- MgO5Te2 [Pbcn, no. 60], oxygen self-interstitial (O_i), in the growth limit that most favours this defect: r2SCAN with HSE06 band edges (remark: further charges may be stable) energy of formation for net charge 0 with the electron chemical potential at the VBM 2.02 eV, energy of formation for net charge -1 with the electron chemical potential at the VBM 3.23 eV, energy of formation for net charge -2 with the electron chemical potential at the VBM 4.65 eV
- Lu2O5Si [P21/c, no. 14], aluminum atom occupying a silicon lattice site (Al_Si), in the growth limit that most favours this defect: r2SCAN with HSE06 band edges (remark: further charges may be stable) energy of formation for net charge +1 with the electron chemical potential at the VBM 2.25 eV, energy of formation for net charge 0 with the electron chemical potential at the VBM 1.66 eV, energy of formation for net charge -1 with the electron chemical potential at the VBM 3.15 eV
- beta-BLi3N2, silicon atom occupying a nitrogen lattice site (Si_N), 4e site at (0.49, 0.2, 0.13), most favorable growth conditions for the defect: r2SCAN with HSE06 band edges (remark: further charges may be stable) energy of formation for net charge +3 with the electron chemical potential at the VBM -1.27 eV, energy of formation for net charge +1 with the electron chemical potential at the VBM 1.46 eV, energy of formation for net charge 0 with the electron chemical potential at the VBM 3.42 eV, energy of formation for net charge -1 with the electron chemical potential at the VBM 6.09 eV
- LaSbSrTe [R3m, no. 160], manganese atom occupying a lanthanum lattice site (Mn_La), in the growth limit that most favours this defect: r2SCAN+rVV10 with HSE06 band edges (remark: further charges may be stable) energy of formation for net charge +4 with the electron chemical potential at the VBM 1.99 eV, energy of formation for net charge +1 with the electron chemical potential at the VBM 1.61 eV, energy of formation for net charge 0 with the electron chemical potential at the VBM 1.66 eV, energy of formation for net charge -1 with the electron chemical potential at the VBM 1.81 eV
- Si2ON2 [Cmc21], Sb on Si's site, in the growth that favours it most: r2SCAN with HSE06 band edges (remark: further charges may be stable) energy of formation for net charge +1 with the electron chemical potential at the VBM 2.12 eV, energy of formation for net charge 0 with the electron chemical potential at the VBM 4.92 eV, energy of formation for net charge -1 with the electron chemical potential at the VBM 8.49 eV, energy of formation for net charge -2 with the electron chemical potential at the VBM 14.25 eV, energy of formation for net charge -3 with the electron chemical potential at the VBM 19.90 eV
- Ba2BiLaO6 [C2/m, no. 12], manganese atom occupying a bismuth lattice site (Mn_Bi), in the growth limit that most favours this defect: r2SCAN with HSE06 band edges (remark: further charges may be stable) energy of formation for net charge -2 with the electron chemical potential at the VBM 6.24 eV, energy of formation for net charge -3 with the electron chemical potential at the VBM 9.42 eV
- HgRh2Se4 [Fd-3m, no. 227], terbium atom occupying a mercury lattice site (Tb_Hg), in the growth limit that most favours this defect: r2SCAN with HSE06 band edges (remark: further charges may be stable) energy of formation for net charge +1 with the electron chemical potential at the VBM 0.90 eV, energy of formation for net charge 0 with the electron chemical potential at the VBM 1.84 eV
- STe4Zn5 [Imm2, no. 44], tellurium-on-sulfur antisite defect (Te_S), in the growth limit that most favours this defect: r2SCAN+rVV10 with HSE06 band edges (remark: Its formation energy is below zero at every Fermi level, so either the crystal takes up this defect in bulk, or a competing phase that would limit it isn't listed) energy of formation for net charge 0 with the electron chemical potential at the VBM -0.24 eV